Calculated properties

Ti₂Mn₂Rh₂GaAl (P-4m2) was studied in DFT (r2SCAN), where its formation energy equals -0.63 eV/atom.